DFT results

MnF5 (P21) by r2SCAN+U+rVV10 → Curie temperature 37 K, mean-field transition temperature T<sub>MF</sub> 55 K, Curie–Weiss temperature 55 K, energy width of the spin-wave spectrum 25 meV, spin wave stiffness parameter D<sub>sw</sub> 38 meV Å², exchange stiffness A 0.41 pJ/m
post-perovskite CaRhO<sub>3</sub> by DFT-r2SCAN → Curie temperature 166 K, mean-field transition temperature T<sub>MF</sub> 322 K, Curie–Weiss temperature 322 K, energy width of the spin-wave spectrum 328 meV
titanium vanadium oxide TiVO<sub>4</sub> (Pm) by r2SCAN+U → Curie temperature 30 K, mean-field transition temperature T<sub>MF</sub> 42 K, Curie–Weiss temperature 42 K, energy width of the spin-wave spectrum 37 meV, spin wave stiffness parameter D<sub>sw</sub> 62 meV Å², exchange stiffness A 0.37 pJ/m
ZrTi5Mn4 (P4/mmm) by DFT-r2SCAN → Curie temperature 647 K, mean-field transition temperature T<sub>MF</sub> 964 K, Curie–Weiss temperature 959 K, energy width of the spin-wave spectrum 366 meV
V3Cr3Mn2 (Pmmm) by DFT-r2SCAN (remark: may be wrong, to judge by measurements) → Curie temperature 2660 K, mean-field transition temperature T<sub>MF</sub> 3640 K, Curie–Weiss temperature -7190 K, energy width of the spin-wave spectrum 928 meV
Ba8MgIn2 (Immm) by DFT-r2SCAN → Curie temperature 117 K, mean-field transition temperature T<sub>MF</sub> 147 K, Curie–Weiss temperature -27 K
bismuth scandium ruthenium oxide BiScRuO<sub>6</sub> (P-31c) by DFT-r2SCAN → Curie temperature 190 K, mean-field transition temperature T<sub>MF</sub> 221 K, Curie–Weiss temperature 221 K, energy width of the spin-wave spectrum 76 meV
thallium strontium osmium oxide TlSr<sub>2</sub>OsO<sub>6</sub> (P1) by DFT-r2SCAN → Curie temperature 10 K, mean-field transition temperature T<sub>MF</sub> 24 K, Curie–Weiss temperature 24 K, energy width of the spin-wave spectrum 11 meV
potassium sodium chromium bromide K<sub>3</sub>Na<sub>3</sub>CrBr<sub>8</sub> (C2/m) by r2SCAN+U+rVV10 → Curie temperature 2.0 K, mean-field transition temperature T<sub>MF</sub> 2.8 K, Curie–Weiss temperature 2.8 K, energy width of the spin-wave spectrum 0.79 meV
titanium vanadium nitride Ti<sub>7</sub>VN<sub>8</sub> (Fm-3m) by DFT-r2SCAN → Curie temperature 396 K, mean-field transition temperature T<sub>MF</sub> 495 K, Curie–Weiss temperature 495 K, energy width of the spin-wave spectrum 286 meV
RuPt8 (I4/mmm) by DFT-r2SCAN → Curie temperature 479 K, mean-field transition temperature T<sub>MF</sub> 658 K, energy width of the spin-wave spectrum 955 meV
lithium nickel oxide Li<sub>3</sub>Ni<sub>4</sub>O<sub>8</sub> (C2/m) by r2SCAN+U (remark: Some of its fitted couplings may be false, so none of these values can be relied on) → Curie temperature 24 K, mean-field transition temperature T<sub>MF</sub> 36 K, Curie–Weiss temperature -2.4 K, energy width of the spin-wave spectrum 28 meV, spin wave stiffness parameter D<sub>sw</sub> 112 meV Å², exchange stiffness A 0.34 pJ/m
zinc manganese oxide Zn<sub>3</sub>Mn<sub>2</sub>O<sub>7</sub> (Cmc2<sub>1</sub>) by r2SCAN+U → Curie temperature 55 K, mean-field transition temperature T<sub>MF</sub> 68 K, Curie–Weiss temperature 68 K, energy width of the spin-wave spectrum 20 meV, spin wave stiffness parameter D<sub>sw</sub> 47 meV Å², exchange stiffness A 0.99 pJ/m
potassium chromium selenide K<sub>2</sub>CrSe<sub>3</sub> (C2/c) by r2SCAN+rVV10 → Curie temperature 60 K, mean-field transition temperature T<sub>MF</sub> 228 K, Curie–Weiss temperature 228 K, energy width of the spin-wave spectrum 118 meV, spin wave stiffness parameter D<sub>sw</sub> 65 meV Å², exchange stiffness A 0.31 pJ/m
barium calcium palladium oxide Ba<sub>2</sub>CaPdO<sub>6</sub> (Fm-3m) by DFT-r2SCAN → Curie temperature 320 K, mean-field transition temperature T<sub>MF</sub> 393 K, Curie–Weiss temperature 393 K, energy width of the spin-wave spectrum 132 meV
barium scandium tantalum oxide Ba<sub>3</sub>Sc<sub>2</sub>TaO<sub>9</sub> (P-3m1) by DFT-r2SCAN → Curie temperature 140 K, mean-field transition temperature T<sub>MF</sub> 235 K, Curie–Weiss temperature 235 K, energy width of the spin-wave spectrum 650 meV
BaPtAsO<sub>6</sub> (P312) by DFT-r2SCAN → Curie temperature 36 K, mean-field transition temperature T<sub>MF</sub> 53 K, Curie–Weiss temperature 53 K, energy width of the spin-wave spectrum 60 meV
Ba2YF8 (C2/m) by DFT-r2SCAN → Curie temperature 31 K, mean-field transition temperature T<sub>MF</sub> 40 K, Curie–Weiss temperature 40 K, energy width of the spin-wave spectrum 65 meV
intermetallic CrFeCo<sub>2</sub> (P4/mmm) by DFT-r2SCAN → Curie temperature 1890 K, mean-field transition temperature T<sub>MF</sub> 2340 K, energy width of the spin-wave spectrum 747 meV
chromium zirconium titanium oxide CrZrTiO<sub>6</sub> (P4<sub>2</sub>nm) by r2SCAN+U → Curie temperature 29 K, mean-field transition temperature T<sub>MF</sub> 37 K, Curie–Weiss temperature 37 K, energy width of the spin-wave spectrum 18 meV, spin wave stiffness parameter D<sub>sw</sub> 41 meV Å², exchange stiffness A 0.33 pJ/m
intermetallic Zr<sub>2</sub>CuAl<sub>3</sub> (R-3m) by DFT-r2SCAN → Curie temperature 218 K, mean-field transition temperature T<sub>MF</sub> 399 K, Curie–Weiss temperature 399 K, energy width of the spin-wave spectrum 513 meV